When the tungsten rhenium boride WReB (Fmmm, No. 69) is calculated with r²SCAN, the unit cell volume is 285.1 Å³ and the number of atoms in the cell is 24. We ran r²SCAN on AlScO3 perovskite and found that its unit cell volume (Z = 4) is 185.6 Å³. When KNiScF6 (Imma) is calculated with r²SCAN+U, the unit cell volume (36 atoms) is 585.0 Å³. We ran SOGGA11 on the magnesium palladium arsenide Mg2Pd3As (C2/m, No. 12) and found that its unit cell volume is 194.4 Å³ and its number of formula units Z is 2. When NbWMo4 (P3m1) is calculated with optB86b-vdW, the unit cell volume (Z = 1) is 95.69 Å³. When the nickel copper nitride Ni6Cu2N (Fm-3m, No. 225) is calculated with r²SCAN, the unit cell volume is 368.6 Å³ and the number of formula units Z is 4. We ran r²SCAN on the lanthanum nickel germanide La2Ni3Ge (R-3m, No. 166) and found that its unit cell volume (hexagonal axes) is 314.1 Å³, its number of formula units Z is 3 and its volume per atom is 17.45 Å³. We ran r²SCAN+U on the thallium copper manganese chloride Tl2CuMnCl6 (P4/mnc, No. 128) and found that its unit cell volume is 488.2 Å³, its number of formula units Z is 2 and its volume per atom is 24.41 Å³. We ran PBE on the Ir-Ni compound Ir11Ni (P-6m2, No. 187) and found that its unit cell volume (Z = 1) is 171.8 Å³. We ran r²SCAN+rVV10 on Zr2O3Te (P4/nmm, No. 129) and found that its unit cell volume (Z = 2) is 184.2 Å³. When HfCO4 (P21) is calculated with r²SCAN+rVV10, the unit cell volume is 885.6 Å³ and the number of atoms in the cell is 72. We ran r²SCAN on HfCr2GeSe6 (Fdd2, No. 43) and found that its unit cell volume is 1834 Å³ and its number of formula units Z is 8.